First-principles data

Formula, Space group, Case, Functional, Remark, "Single-grain lattice thermal conductivity κl (a axis, 100 nm grain) [W/m·K]", Lattice contribution to the thermal conductivity along b within one grain of size 100 nm [W/m·K], κL along c in a single 100 nm grain [W/m·K]
monoclinic LaV(PO4)2, C2, at T = 300 K, r²SCAN+U, -, 2.1, 3.1, 1.8
orthorhombic RbKS, Pnma, at T = 300 K, r²SCAN+rVV10, -, 0.73, 0.88, 0.91
trigonal SrCa2S3, P-3m1, at T = 300 K, DFT (r2SCAN), -, 7.0, 7.0, 4.2
monoclinic Zn4(P2S6)3, C2/m, at T = 300 K, r²SCAN+rVV10, -, 1.0, 1.6, 0.64
rhombohedral BaNi2(AsO4)2, R-3, at T = 300 K, r²SCAN+U, -, 3.6, 3.6, 1.3
rhombohedral LaMo3(BO3)4, R32, at T = 300 K, r²SCAN+U, -, 2.3, 2.3, 2.7
rosiaite (PbSb2O6), -, at T = 600 K, DFT (r2SCAN), -, 3.3, 3.3, 1.2
CoTeO4, P2/m, at 600 K, r²SCAN+U+rVV10, -, 1.6, 10, 4.4
β-LaB5O9, -, at T = 600 K, DFT (r2SCAN), -, 2.5, 1.6, 2.2
orthorhombic CeCuH4, Ama2, at T = 300 K, DFT (r2SCAN), "metallic, and in good metals electrons carry most of the heat; the lattice part leaves out scattering by electrons, so may be too high", 6.6, 6.5, 7.0
triclinic BaAlSi5O2N7, P1, at T = 600 K, DFT (r2SCAN), -, 4.3, 3.6, 3.4
Ba4PdO6, R-3c, at 600 K, DFT (r2SCAN), -, 1.3, 1.3, 1.6
A-type Lu2O3, P-3m1, at T = 300 K, DFT (r2SCAN), -, 3.9, 3.9, 3.4
rhombohedral SrGe(BO3)2, R-3, at T = 600 K, DFT (r2SCAN), -, 4.4, 4.4, 2.3
tetragonal ordered LiGa0.5Al0.5Se2, I-4, at T = 300 K, DFT (r2SCAN), -, 4.3, 4.3, 5.6
X2-Sc2SiO5, -, at T = 300 K, DFT (r2SCAN), -, 3.2, 2.8, 2.8
CaNiGe2O6, C2/c, at 600 K, r²SCAN+U, -, 2.4, 2.2, 3.3
ScIn2CrO6, R3, at 300 K, r²SCAN+U, -, 6.0, 6.0, 6.2
monoclinic TiO, C2/m, at 300 K, r²SCAN+U, -, 12, 13, 10
rhombohedral Mg2ZnTeO6, R3, at T = 300 K, DFT (r2SCAN), -, 4.3, 4.3, 4.0
tetragonal Sr2Ca2SbAsO, I4mm, at T = 600 K, r²SCAN+rVV10, -, 1.8, 1.8, 0.81
NaMgSb, P4/nmm, at 300 K, r²SCAN+rVV10, -, 2.4, 2.4, 1.0
orthorhombic BaAl4O7, Pnma, at T = 300 K, DFT (r2SCAN), -, 2.1, 1.5, 2.6
orthorhombic CuSnIrS4, Imma, at T = 300 K, DFT (r2SCAN), -, 3.5, 4.5, 3.5
monoclinic ordered MgSnAs0.5P1.5, C2, at T = 600 K, r²SCAN+rVV10, -, 3.5, 3.1, 3.2
Mg2SiSe4, Pnma, at 300 K, DFT (r2SCAN), -, 1.4, 1.9, 2.7
trigonal SrRuOsO6, P312, at T = 600 K, DFT (r2SCAN), -, 2.7, 2.7, 1.2
triclinic Ba3Si2B6O16, P-1, at T = 600 K, DFT (r2SCAN), -, 2.4, 1.1, 2.4
triclinic CrPS4, P-1, at T = 600 K, r²SCAN+rVV10, -, 6.8, 0.59, 0.74
triclinic Li4FeN2, P-1, at T = 300 K, DFT (r2SCAN), -, 3.0, 2.6, 3.4
rhombohedral Ni5O8, R-3m, at T = 600 K, r²SCAN+U, -, 12, 12, 3.2
SrTa2O6, P4/mmm, at 600 K, DFT (r2SCAN), -, 4.4, 4.4, 3.0